Calculated properties

Na3VO4 (Pnma), spin polarisation off by r²SCAN → calculated band gap 4.06 eV
LiAl3P2S2 (F-43m) by HSE → calculated band gap 2.39 eV